First-principles data

## Cd3BeTe4 [P-43m]
r2SCAN0 results
calculated band gap E<sub>g</sub>: 2.99 eV

## Zr<sub>4</sub>Ir<sub>3</sub>Pd [Pm]
r2SCAN results
compression modulus: 168 GPa

## Ni31Si12 [P321]
BLYP results
μ<sub>spin</sub>(Ni): 0.00 μB

## orthorhombic Ba<sub>2</sub>In<sub>2</sub>O<sub>5</sub>
r2SCAN results
remark: signs depend on the cell's orientation
r<sub>33</sub>^el: 0.18 pm/V
r<sub>13</sub>^el: 0.44 pm/V
r<sub>51</sub>^el: 0.48 pm/V
r<sub>23</sub>^el: 0.11 pm/V
r<sub>42</sub>^el: 0.12 pm/V

## Sc<sub>2</sub>S<sub>2</sub>Te [P-3m1]
PET-OMat-S (machine-learned potential) results
atomic volume: 23.1 Å³/atom

## LiScGeO<sub>4</sub> [Pnma]
r2SCAN results
gravimetric heat capacity at constant volume (298 K): 0.687 J/(g K)

## PuHfF7 [P21]
r2SCAN results
separation of the two highest valence bands in the VBM spin channel: 0.00 eV

## TeSbCl [P3m1]
rev-vdW-DF2 results
modulus of rigidity (Hill average): 14.53 GPa
Young's modulus E in the Hill approximation: 36.58 GPa
elastic stiffness coefficient c<sub>11</sub>: 59.83 GPa
elastic stiffness coefficient c<sub>12</sub>: 16.25 GPa
elastic stiffness coefficient c<sub>13</sub>: 15.08 GPa

## Cd5OS4 [I-4m2]
r2SCAN + spin-orbit coupling results
valence-band spin-splitting energy: 0.00 meV
magnitude of the conduction-band spin splitting: 0.00 meV

## Ba<sub>4</sub>Se [Pm-3m]
r2SCAN+rVV10 results
mean Bader basin volume V<sub>Bader</sub> of Ba: 58.2 Å^3
mean Bader basin volume V<sub>Bader</sub> of Se: 43.4 Å^3

## Tl<sub>2</sub>YBiSe<sub>4</sub> [P2/m]
r2SCAN+rVV10 results
hole eff. mass (6° from ab-plane normal): 0.25 m0
effective mass of holes in the plane normal to that direction: 0.52 m0

## monoclinic InVO4 [C2/m], electrons
HSE06 + spin-orbit coupling results
thermoelectric power at 300 K and a carrier density of 1e+18 cm⁻³: -662 uV/K
thermoelectric power at 300 K and a carrier density of 1e+19 cm⁻³: -464 uV/K
thermoelectric power at 300 K and a carrier density of 1e+20 cm⁻³: -270 uV/K
thermoelectric power at 300 K and a carrier density of 1e+21 cm⁻³: -93 uV/K

## NbW<sub>2</sub>Al [P4/mmm]
PBEsol results
atomic volume: 15.8 Å³/atom

## YIrGe [Pnma]
r2SCAN results
total DOS at the Fermi energy calculated with SOC: 0.32 per eV per atom

## Pt2Pd3Cu [P4/mmm], -0.8% uniaxial strain along [100]
HSE06 results
calculated band gap E<sub>g</sub>: 0.00 eV

## Ba<sub>8</sub>Bi<sub>4</sub>OF<sub>2</sub> [I4/mmm]
r2SCAN+rVV10 results
remark: has imaginary modes; without LO-TO splitting
highest Γ-point phonon frequency: 265 cm⁻¹

## La<sub>2</sub>GaSi<sub>2</sub> [C2/m]
r2SCAN results
nearest-neighbour Si–Si distance: 2.34 Å
shortest Ga–Si bond length: 2.42 Å
shortest La–Si bond length: 3.13 Å

## ZrCoP [Pnma]
HSE06 + spin-orbit coupling results
intrinsic electron or hole concentration at 300 K: 1.3e+20 cm⁻³
intrinsic electron or hole concentration at 600 K: 2.6e+20 cm⁻³
intrinsic electron or hole concentration at 900 K: 4.4e+20 cm⁻³

## ZrSe [P-62m]
LDA results
near-Fermi-level density of states (DOS, window half-width ≈ 0.2 eV): 0.370 states/eV per atom

## Ti<sub>3</sub>Au<sub>2</sub>C<sub>2</sub> [P-3m1]
r2SCAN results
formation energy from the elements: -0.73 eV atom⁻¹

## PtSe4 [P21/c], electrons
r2SCAN + spin-orbit coupling results
remark: The undoped crystal's own electrons and holes change the coefficient by 10 μV/K or more up to 10²¹ per cm³ at 300 K, up to 10²¹ at 600 K and up to 10²¹ at 900 K, and the second set's often at heavier doping and lower temperature too. Those values hang on the overlap, and on giving electrons and holes the same relaxation time. r2SCAN can close a real gap. HSE06 gives these bands no gap
maximum power factor divided by relaxation time at 300 K: 2.7 ×10¹⁰ W/(m K² s)
maximum power factor divided by relaxation time at 600 K: 5.6 ×10¹⁰ W/(m K² s)
maximum power factor divided by relaxation time at 900 K: 6.1 ×10¹⁰ W/(m K² s)

## CsMnFeO<sub>6</sub> [P-31c]
MS0 results
remark: not the ground state
max. atomic spin moment m<sub>s</sub>: 2.171 μB

## Sc<sub>2</sub>Ni<sub>6</sub>C [P4/mmm]
r2SCAN, from the optical spectrum results
free-carrier plasma energy: 2.81 eV

## Hf<sub>5</sub>Te<sub>4</sub> [I4/m], (110) surface, 22.5 Å thick film
HSE03 results
calculated band gap E<sub>g</sub>: 0.00 eV

## Pt<sub>3</sub>AgZn<sub>2</sub> [P4/mmm]
r2SCAN results
shear modulus G: 59.0 GPa
Young's modulus E: 160 GPa
Poisson's ratio ν: 0.36
ρ: 15.4 g cm⁻³
hydrostatic bulk modulus: 184 GPa
universal anisotropy: 1.0

## ordered Mg<sub>0.5</sub>Hg<sub>0.5</sub>Se [Cm]
r2SCAN+rVV10 results
atomic volume: 24.9 Å³/atom

## CoSn<sub>2</sub> contact on GaN(0001)
r2SCAN results
interfacial energy: 1.22 J/m²

## K<sub>4</sub>SnO<sub>4</sub> [P-1]
r2SCAN results
24 component of the elastic stiffness tensor in Voigt notation: 3.1 GPa
25 component of the elastic stiffness tensor in Voigt notation: 4.4 GPa
26 component of the elastic stiffness tensor in Voigt notation: 1.2 GPa
34 component of the elastic stiffness tensor in Voigt notation: -5.9 GPa
35 component of the elastic stiffness tensor in Voigt notation: 1.5 GPa
36 component of the elastic stiffness tensor in Voigt notation: 1.6 GPa

## SrHfTeO<sub>6</sub> [P312]
HSE06 results
calculated band gap E<sub>g</sub>: 4.72 eV

## MgIn<sub>2</sub>S<sub>4</sub> [P4<sub>1</sub>22]
HSEsol results
formation energy from the elements: -0.98 eV atom⁻¹

## CaZnTe<sub>2</sub> [P-31m]
PET-OMat-S (machine-learned potential) results
atomic volume: 29.1 Å³/atom

## Ti2RhSn [P4/mmm]
r2SCAN results
electric field gradient V<sub>zz</sub> at Sn: -8.07 ×10²¹ V/m²
quadrupole asymmetry parameter for tin: 0.00